DFT results

Calculations on LaPtGaSi2 (I4mm, No. 107) with r2SCAN yield a net magnetic moment of 0.00 μB per atom. With r2SCAN, we obtain for SrMn2Si2 (I4/mmm, No. 139) a net magnetic moment of 0.00 μB per atom. With r2SCAN, we obtain for Mg2VMoO6 (P21/c) a net magnetic moment of 0.00 μB per atom. With r2SCAN, we obtain for Be2ZrF8 (I-4) a net magnetic moment of 0.00 μB per atom.